{"formula": "Bi3Cu2Sb3O14", "sg": "R-3m, #166", "xc": "r2SCAN", "convex hull distance ΔE_hull [meV/atom]": 55, "crystal binding energy relative to isolated atoms [eV atom⁻¹]": 4.15, "DOS at EF [per eV per atom]": 0.09, "Sommerfeld constant without mass enhancement [mJ/(mol K²)]": 4.8, "volumetric mass density [g/cm3]": 7.99, "SOC-corrected formation energy [eV atom⁻¹]": -1.248}
{"formula": "ScAgGa2", "sg": "Cmcm", "xc": "r2SCAN", "convex hull distance ΔE_hull [meV/atom]": 60, "crystal binding energy relative to isolated atoms [eV atom⁻¹]": 3.55, "DOS at EF [per eV per atom]": 0.39, "Sommerfeld constant without mass enhancement [mJ/(mol K²)]": 3.68, "volumetric mass density [g/cm3]": 6.83}
{"formula": "ScTi5Rh6", "sg": "Cmmm, #65", "xc": "r2SCAN", "convex hull distance ΔE_hull [meV/atom]": 27, "crystal binding energy relative to isolated atoms [eV atom⁻¹]": 5.84, "DOS at EF [per eV per atom]": 0.65, "Sommerfeld constant without mass enhancement [mJ/(mol K²)]": 18.2, "volumetric mass density [g/cm3]": 8.24}
{"formula": "La2Ni4SbAs3", "sg": "P-4m2, #115", "xc": "r2SCAN", "convex hull distance ΔE_hull [meV/atom]": 49, "crystal binding energy relative to isolated atoms [eV atom⁻¹]": 4.60, "DOS at EF [per eV per atom]": 0.44, "Sommerfeld constant without mass enhancement [mJ/(mol K²)]": 10.3, "volumetric mass density [g/cm3]": 8.00, "SOC-corrected formation energy [eV atom⁻¹]": -0.840}
{"formula": "SmMnSi2", "sg": "Cmcm", "xc": "r2SCAN", "convex hull distance ΔE_hull [meV/atom]": 0.0, "DOS at EF [per eV per atom]": 0.28, "Sommerfeld constant without mass enhancement [mJ/(mol K²)]": 2.68, "volumetric mass density [g/cm3]": 6.05, "total magnetization excluding 4f moments [μB per formula unit]": 0.00}
{"formula": "Ba2CmTiO6", "sg": "Fm-3m, #225", "xc": "r2SCAN", "convex hull distance ΔE_hull [meV/atom]": 47, "crystal binding energy relative to isolated atoms [eV atom⁻¹]": 6.14, "DOS at EF [per eV per atom]": 0.35, "Sommerfeld constant without mass enhancement [×10⁻⁴ k_B/K per atom]": 1.01, "volumetric mass density [g/cm3]": 7.49, "M_tot [μB per formula unit]": 6}
{"formula": "Hf2Ir", "sg": "Fd-3m, #227", "xc": "r2SCAN", "convex hull distance ΔE_hull [meV/atom]": 42, "crystal binding energy relative to isolated atoms [eV atom⁻¹]": 7.39, "DOS at EF [per eV per atom]": 0.87, "Sommerfeld constant without mass enhancement [mJ/(mol K²)]": 6.12, "volumetric mass density [g/cm3]": 15.51, "SOC-corrected formation energy [eV atom⁻¹]": -0.786}
{"formula": "SrMg3Pd", "sg": "P21/m, #11", "xc": "r2SCAN", "convex hull distance ΔE_hull [meV/atom]": 57, "crystal binding energy relative to isolated atoms [eV atom⁻¹]": 2.52, "DOS at EF [per eV per atom]": 0.45, "Sommerfeld constant without mass enhancement [mJ/(mol K²)]": 5.30, "volumetric mass density [g/cm3]": 3.56}
{"formula": "NiRuGe", "sg": "Cm, #8", "xc": "r2SCAN", "convex hull distance ΔE_hull [meV/atom]": 88, "crystal binding energy relative to isolated atoms [eV atom⁻¹]": 5.08, "DOS at EF [per eV per atom]": 0.65, "Sommerfeld constant without mass enhancement [mJ/(mol K²)]": 4.59, "volumetric mass density [g/cm3]": 10.08}
{"formula": "VNiRuIr", "sg": "Pmmm, #47", "xc": "r2SCAN", "convex hull distance ΔE_hull [meV/atom]": 0.0, "crystal binding energy relative to isolated atoms [eV atom⁻¹]": 6.01, "DOS at EF [per eV per atom]": 0.52, "Sommerfeld constant without mass enhancement [mJ/(mol K²)]": 4.88, "volumetric mass density [g/cm3]": 13.14, "SOC-corrected formation energy [eV atom⁻¹]": -0.329}
{"formula": "CaRu2Ge2", "sg": "Fddd, #70", "xc": "r2SCAN", "convex hull distance ΔE_hull [meV/atom]": 37, "crystal binding energy relative to isolated atoms [eV atom⁻¹]": 5.01, "DOS at EF [per eV per atom]": 0.20, "Sommerfeld constant without mass enhancement [mJ/(mol K²)]": 2.40, "volumetric mass density [g/cm3]": 6.61}
{"formula": "SrNi2Pt3", "sg": "P6/mmm, #191", "xc": "r2SCAN", "convex hull distance ΔE_hull [meV/atom]": 23, "crystal binding energy relative to isolated atoms [eV atom⁻¹]": 5.20, "DOS at EF [per eV per atom]": 0.59, "Sommerfeld constant without mass enhancement [mJ/(mol K²)]": 8.34, "volumetric mass density [g/cm3]": 12.94, "SOC-corrected formation energy [eV atom⁻¹]": -0.493}
{"formula": "Ca2La4Sb3O2", "sg": "I4/mmm, #139", "xc": "r2SCAN+rVV10", "convex hull distance ΔE_hull [meV/atom]": 81, "crystal binding energy relative to isolated atoms [eV atom⁻¹]": 5.19, "DOS at EF [per eV per atom]": 0.25, "Sommerfeld constant without mass enhancement [mJ/(mol K²)]": 6.4, "volumetric mass density [g/cm3]": 5.65, "SOC-corrected formation energy [eV atom⁻¹]": -1.964}
{"formula": "LaMg9Rh3", "sg": "C2/m, #12", "xc": "r2SCAN", "convex hull distance ΔE_hull [meV/atom]": 77, "crystal binding energy relative to isolated atoms [eV atom⁻¹]": 3.03, "DOS at EF [per eV per atom]": 0.67, "Sommerfeld constant without mass enhancement [mJ/(mol K²)]": 20.5, "volumetric mass density [g/cm3]": 4.29}
{"formula": "Mn4CoAuN2", "sg": "P-6m2, #187", "xc": "r2SCAN", "convex hull distance ΔE_hull [meV/atom]": 128, "crystal binding energy relative to isolated atoms [eV atom⁻¹]": 4.16, "DOS at EF [per eV per atom]": 0.42, "Sommerfeld constant without mass enhancement [mJ/(mol K²)]": 8.00, "volumetric mass density [g/cm3]": 8.86, "SOC-corrected formation energy [eV atom⁻¹]": -0.339}
{"formula": "Cu2CrTe4", "sg": "P-42m, #111", "xc": "r2SCAN+rVV10", "convex hull distance ΔE_hull [meV/atom]": 196, "crystal binding energy relative to isolated atoms [eV atom⁻¹]": 3.18, "DOS at EF [per eV per atom]": 0.45, "Sommerfeld constant without mass enhancement [mJ/(mol K²)]": 7.42, "volumetric mass density [g/cm3]": 6.21, "SOC-corrected formation energy [eV atom⁻¹]": -0.029}
{"formula": "Hf5Si3", "sg": "I4/mcm, #140", "xc": "r2SCAN", "convex hull distance ΔE_hull [meV/atom]": 79, "crystal binding energy relative to isolated atoms [eV atom⁻¹]": 6.47, "DOS at EF [per eV per atom]": 0.95, "Sommerfeld constant without mass enhancement [mJ/(mol K²)]": 17.92, "volumetric mass density [g/cm3]": 11.11, "SOC-corrected formation energy [eV atom⁻¹]": -0.748, "observed": "Hf5Si3 (P63/mcm): density = 10.837 g/cm³ (X-ray), formation enthalpy = -0.7236 eV/atom (298 K)"}
{"formula": "RhGeTe4", "sg": "Cmc21, #36", "xc": "r2SCAN+rVV10", "convex hull distance ΔE_hull [meV/atom]": 52, "crystal binding energy relative to isolated atoms [eV atom⁻¹]": 3.54, "DOS at EF [per eV per atom]": 0.30, "Sommerfeld constant without mass enhancement [mJ/(mol K²)]": 4.26, "volumetric mass density [g/cm3]": 6.71, "SOC-corrected formation energy [eV atom⁻¹]": -0.220}
{"formula": "RhZnSn", "sg": "P4/nmm, #129", "xc": "r2SCAN", "convex hull distance ΔE_hull [meV/atom]": 78, "crystal binding energy relative to isolated atoms [eV atom⁻¹]": 3.74, "DOS at EF [per eV per atom]": 0.40, "Sommerfeld constant without mass enhancement [mJ/(mol K²)]": 2.85, "volumetric mass density [g/cm3]": 9.46, "SOC-corrected formation energy [eV atom⁻¹]": -0.343}
{"formula": "ZrS", "sg": "P4/nmm, #129", "xc": "r2SCAN", "convex hull distance ΔE_hull [meV/atom]": 197, "crystal binding energy relative to isolated atoms [eV atom⁻¹]": 5.99, "DOS at EF [per eV per atom]": 0.67, "Sommerfeld constant without mass enhancement [mJ/(mol K²)]": 3.14, "volumetric mass density [g/cm3]": 5.68}
{"formula": "Ba3ScZn4", "sg": "P4/mmm, #123", "xc": "r2SCAN", "convex hull distance ΔE_hull [meV/atom]": 121, "crystal binding energy relative to isolated atoms [eV atom⁻¹]": 2.15, "DOS at EF [per eV per atom]": 0.64, "Sommerfeld constant without mass enhancement [mJ/(mol K²)]": 12.16, "volumetric mass density [g/cm3]": 5.16}
{"formula": "Ca2Zn5Ge", "sg": "Cmcm, #63", "xc": "r2SCAN", "convex hull distance ΔE_hull [meV/atom]": 38, "crystal binding energy relative to isolated atoms [eV atom⁻¹]": 2.29, "DOS at EF [per eV per atom]": 0.52, "Sommerfeld constant without mass enhancement [mJ/(mol K²)]": 9.76, "volumetric mass density [g/cm3]": 5.18}
{"formula": "Zr6Zn23", "sg": "Fm-3m, #225", "xc": "r2SCAN", "convex hull distance ΔE_hull [meV/atom]": 15, "crystal binding energy relative to isolated atoms [eV atom⁻¹]": 2.62, "DOS at EF [per eV per atom]": 0.47, "Sommerfeld constant without mass enhancement [mJ/(mol K²)]": 31.9, "volumetric mass density [g/cm3]": 7.56}
{"formula": "MgVB14", "sg": "Imma", "xc": "r2SCAN", "convex hull distance ΔE_hull [meV/atom]": 88, "crystal binding energy relative to isolated atoms [eV atom⁻¹]": 5.96, "DOS at EF [per eV per atom]": 0.11, "Sommerfeld constant without mass enhancement [mJ/(mol K²)]": 4.3, "volumetric mass density [g/cm3]": 3.04}